Computed values

We ran HSE06 on La2Mn2SiO7 in P-421m and found that its V/N is 14 Å³ per atom. We ran r²SCAN on CsAs2F7 in P-1 and found that its V/N is 19 Å³ per atom.